Simulation summary

r²SCAN with spin–orbit coupling gives tetragonal Ga2Ru3Cr (P4/mmm) a magneto-crystalline anisotropy energy density K_MCA of 1.18 MJ/m³, a MAE of 0.59 meV per magnetic atom, a magnetocrystalline anisotropy field μ₀H_A of 14 T, a magnetic hardness parameter √(K/(μ₀M_s²)) of 5.77, a theoretical maximum energy product of 9 kJ/m³ and a spin magnetization of 0.21 T.

r²SCAN with spin–orbit coupling predicts that Sc5MnCo6 (Immm) has a magneto-crystalline anisotropy energy density K_MCA of 0.075 MJ/m³, a MAE of 0.012 meV per magnetic atom, a magnetic hardness parameter √(K/(μ₀M_s²)) of 0.85, a theoretical maximum energy product of 26 kJ/m³ and a spin magnetization of 0.36 T.

r²SCAN with spin–orbit coupling gives monoclinic InFeNa2O4 (P2/m) a magneto-crystalline anisotropy energy density K_MCA of 0.18 MJ/m³.

r²SCAN with spin–orbit coupling predicts that monoclinic VNbS4 (Pm) has a magneto-crystalline anisotropy energy density K_MCA of 0.0037 MJ/m³ and a MAE of 0.0026 meV per magnetic atom.